YRhPdSn [F-43m] by r²SCAN -> 5s orbital population per Sn atom (occupied states) 1.3, EF-referenced center of mass of the occupied Sn 5s partial DOS -8.17 eV, 5p orbital population per Sn atom (occupied states) 2.8, EF-referenced center of mass of the occupied Sn 5p partial DOS -3.38 eV
Ag4CdSi2S7 [Cc], P on Si's site, site 4a at 0.14 0.19 0.72 by r²SCAN with HSE06 band edges -> zero-phonon transition energy for hole capture by the q = 0 defect 1.41 eV, relaxation energy for hole capture in charge state 0 0.74 eV, average phonon energy for hole capture in charge state 0 19 meV, lower bound on the electron–phonon coupling strength (Huang–Rhys S) for hole capture at defect charge 0 39.4, classical barrier for nonradiative hole capture in charge state 0 0.15 eV, luminescence band maximum for radiative capture of a hole by the defect with charge 0 0.66 eV
C12H24Ca2N6NiO24 [P-1] by r²SCAN+U+rVV10 -> shortest O–H bond length 0.97 Å, shortest C–H bond length 1.08 Å, shortest O–N bond length 1.23 Å, shortest C–O bond length 1.26 Å, shortest C–N bond length 1.33 Å, shortest Ni–N bond length 2.03 Å
amorphous Mg2Y2O5 on 4H-SiC by r²SCAN with hybrid band edges (remark: a learned potential made the glass) -> VBO (4H-SiC − Mg2Y2O5) 2.528 eV
TcCa2Na3O6 [C2/m] by r²SCAN -> formation energy per atom -2.26 eV atom⁻¹
Mg2PoTe [I-42d] by HSE06+D3 -> theoretical minimum direct energy gap 2.70 eV, volumetric mass density 4.78 g/cm^3
Ca2In/Ge(100) stack by r²SCAN -> interfacial energy σ -0.50 J/m^2
magnesium ferrite [C2/m] by r²SCAN+U -> energy above the convex hull 101 meV atom⁻¹, volumetric mass density 4.54 g/cm^3; vs observed: MgFe2O4 (spinel, Fd-3m): density = 4.52 g/cm³ (X-ray density)
AlMg2Ba [Cmcm] by r²SCAN -> unscreened Drude plasma frequency ħω_p 3.15 eV, minimum principal-axis bare plasma energy ħω_p,min 2.84 eV, first (lowest) plasmon energy 9.72 eV, plasmonic quality factor −ε1/ε2 at 633 nm 0.24, solar absorptance αs (opaque) 41 %, visible light transmittance of a 10 nm film 22 %
SnGaBrCl4 [C2/m] by r²SCAN+rVV10 -> formation energy per atom -1.21 eV atom⁻¹
lithium hexahydroxostannate [P21/c] by the RPA on the volume (on r²SCAN's orbitals) -> RPA equilibrium volume 8.48 Å³ per atom
ScSi2NbO8 [I-4], V_Nb (q = 0) center, 48-atom cell by r²SCAN50 (remark: doubtful) -> theoretical largest eigenvalue gap in the neighborhood of the Fermi level 3.288 eV
Sn3Pd4 [I4/mmm], Sn-119 Mossbauer data by r²SCAN -> ⟨δ⟩ relative to CaSnO3 or SnO2 1.96 mm/s
BiAu2Ca5 [I4/mcm] by r²SCAN -> shortest Au–Au bond length 2.89 Å, shortest Ca–Au bond length 3.06 Å, shortest Ca–Bi bond length 3.41 Å
V4Mn5O12 [C2/c] by r²SCAN+U -> formation energy per atom -2.29 eV atom⁻¹
Ir3RuLa2P4 (001) surface [P-4m2], P-terminated, with RuIr beneath by r²SCAN -> vacuum work function 4.80 eV